First-principles data

compound  symmetry  theory  gap slope with pressure [meV/GPa]  computed gap slope with log volume [eV]  computed least direct gap slope with log volume [eV]  hydrostatic bulk modulus [GPa]
BCTSe  No. 23  r2SCAN+rVV10  -87.2  2.70  2.70  30.9